{"compound": "Ti4In3Al", "space_group": "P4/mmm", "method": "DFT-r2SCAN", "total magnetic moment per atom [Bohr magnetons per atom]": 0.00}
{"compound": "Fe5Ni4", "space_group": "No. 139", "method": "DFT-r2SCAN", "total magnetic moment per atom [Bohr magnetons per atom]": 1.89}
{"compound": "Fr2PaTe3", "space_group": "No. 12", "method": "r2SCAN+rVV10", "total magnetic moment per atom [Bohr magnetons per atom]": 0.00}
{"compound": "TiO", "space_group": "P-62m", "method": "r2SCAN+U", "total magnetic moment per atom [Bohr magnetons per atom]": 0.00}
{"compound": "BaCu2Ge2O7", "space_group": "Pnma", "method": "DFT-r2SCAN", "total magnetic moment per atom [Bohr magnetons per atom]": 0.00}
{"compound": "O11SrTa4", "space_group": "No. 182", "method": "DFT-HSE06", "total magnetic moment per atom [Bohr magnetons per atom]": 0.00}
{"compound": "F7KYb2", "space_group": "No. 65", "method": "DFT-r2SCAN", "total magnetic moment per atom [Bohr magnetons per atom]": 0.20}
{"compound": "FO4PU", "space_group": "No. 62", "method": "r2SCAN+U", "total magnetic moment per atom [Bohr magnetons per atom]": 0.00}
{"compound": "tau-AlMn", "method": "DFT-r2SCAN", "total magnetic moment per atom [Bohr magnetons per atom]": 0.00}
{"compound": "CrZrTiO6", "space_group": "P42nm", "method": "r2SCAN+U", "total magnetic moment per atom [Bohr magnetons per atom]": 0.22}
{"compound": "Se2Te2V3", "space_group": "No. 12", "system": "spins alternating (010) planes", "method": "TM", "total magnetic moment per atom [Bohr magnetons per atom]": 0.00}
{"compound": "TiW", "space_group": "No. 129", "method": "DFT-r2SCAN", "total magnetic moment per atom [Bohr magnetons per atom]": 0.36}